Computed values

formula & symmetry & system & theory & remark & formation energy [eV/atom] & observed \\
\hline
HoAl3 & R-3m & - & DFT (r2SCAN) & - & -0.46 & - \\
V2OS3 & Cc & - & r²SCAN+rVV10 & - & -1.39 & - \\
Pt7AuSn & Imm2 & - & DFT-PBEsol & - & -0.13 & - \\
Ti2SSe2Te & P3m1 & - & r²SCAN+rVV10 & - & -1.27 & - \\
Pt2Au & I4/mmm & - & DFT-PBEsol & - & 0.06 & - \\
P2Se7 & P-1 & - & r²SCAN+rVV10 & - & -0.04 & - \\
Ba2ZrTe4 & P21/m & - & r²SCAN+rVV10 & - & -1.57 & - \\
Mg2ZnO3 & Immm & - & hybrid DFT (HSE06) & - & -2.34 & - \\
KSrNb2O6 & P4/mmm & - & DFT (r2SCAN) & - & -2.98 & - \\
Rb2NaMnF6 & I4/mmm & - & DFT (r2SCAN) & - & -3.04 & - \\
Rb3Sr2CaCl9 & P-3m1 & - & r²SCAN+rVV10 & - & -2.60 & - \\
ErOsB4 & Pbam & - & DFT (r2SCAN) & - & -0.66 & - \\
AgAlCl5 & C2/c & - & r²SCAN+rVV10 & - & -1.27 & - \\
CaMg2Co9 & R-3m & - & DFT (r2SCAN) & - & 0.05 & - \\
RbTl2HCl4 & Fmm2 & - & r²SCAN+rVV10 & - & -1.27 & - \\
YSc3P4 & Cmmm & - & DFT (r2SCAN) & - & -1.71 & - \\
bixbyite In2O3 & - & - & SCAN & - & -1.84 & formation enthalpy = -930.9 kJ/mol (298 K) \\
Ba4GeBr3 & P2/c & - & r²SCAN+rVV10 & - & -1.70 & - \\
Lu2WO6 & C2/c & - & DFT (r2SCAN) & - & -3.26 & - \\
GeSc2Se4 & R3m & - & vdW-DF3-opt2 & - & -1.27 & - \\
SrMn(SeO3)2 & P21/c & - & r²SCAN+U & - & -1.80 & - \\
RuPb2 & I4/mcm & - & DFT-PBEsol & - & 0.25 & - \\
Mg2PdAg & Fm-3m & - & DFT (r2SCAN) & - & -0.46 & - \\
NaLi11P4 & R-3m & - & r²SCAN+rVV10 & - & -0.73 & - \\
Mo3VS8 & Imm2 & - & r²SCAN+rVV10 & - & -1.06 & - \\
WMnPt2 & P4/mmm & - & DFT (r2SCAN) & - & -0.45 & - \\
In3Sc2Os & P4/mmm & - & vdW-DF3-opt1 & - & -0.33 & - \\
MgPb2SnSe2S2 & Cm & superlattice with 1/1 periodicity & DFT (LDA) & doubtful: it includes the strain energy of another functional's geometry & -0.79 & - \\
YSc2InN4 & Pmm2 & - & SevenNet-0 (machine-learned potential) & - & -1.34 & - \\
Ag2UO2F4 & C2/m & - & DFT (r2SCAN) & - & -2.43 & - \\
Y5Sc & P-62m & - & DFT (r2SCAN) & - & 0.02 & - \\
Sm2O3 & Ia-3 & no spin & hybrid DFT (HSE06) & - & -3.57 & Sm2O3 (cubic, Ia-3): formation enthalpy = -1814.4 kJ/mol (298 K) \\